Computed values

ordered Mg0.5Cd0.5Se (Cm, no. 8); r2SCAN (remark: signs depend on the cell's orientation); second-harmonic coefficient (d31): -7.72 pm/V; second-harmonic coefficient (d11): -5.37 pm/V; second-harmonic coefficient (d12): 5.30 pm/V; second-harmonic coefficient (d33): 4.84 pm/V; second-harmonic coefficient (d32): 2.97 pm/V; second-harmonic coefficient (d13): -0.97 pm/V
ZnBeTe2 (Pmc2_1, no. 26); r2SCAN (remark: signs depend on the cell's orientation); second-harmonic coefficient (d33): 33.7 pm/V; second-harmonic coefficient (d32): -11.5 pm/V; second-harmonic coefficient (d31): -10.0 pm/V
calcium borohydride borate (Cmc2_1, no. 36); r2SCAN (remark: signs depend on the cell's orientation); second-harmonic coefficient (d31): 0.68 pm/V; second-harmonic coefficient (d33): -0.34 pm/V; second-harmonic coefficient (d32): -0.26 pm/V
CaInGaF6 (P312, no. 149); r2SCAN (remark: signs depend on the cell's orientation); second-harmonic coefficient (d22): 0.23 pm/V
FeGe4P4 (P1, no. 1); r2SCAN (remark: signs depend on the cell's orientation); second-harmonic coefficient (d22): -130 pm/V; second-harmonic coefficient (d11): -75.5 pm/V; second-harmonic coefficient (d33): -57.2 pm/V; second-harmonic coefficient (d16): -41.0 pm/V; second-harmonic coefficient (d12): -34.6 pm/V; second-harmonic coefficient (d23): -30.7 pm/V